Ba4B2O6BrCl (P3m1)
functional: PBEsol
direction-averaged optical dielectric constant: 3.280
long-wavelength index of refraction (isotropic average): 1.811
optical anisotropy Δn (ne − no): -0.055